| compound | symmetry | method | hull distance [meV per atom] | cohesive energy [eV per atom] | density of states at the Fermi level [per eV per atom] | bare Sommerfeld coefficient [mJ/(mol K²)] | density ρ [g/cm3] |
|---|---|---|---|---|---|---|---|
| Al8TiSc3 | R3m | r2SCAN | 30 | 4.28 | 0.42 | 11.9 | 3.16 |
| Mg3Rh2In7 | C2/c | r2SCAN | 0.0 | 3.07 | 0.32 | 8.9 | 6.78 |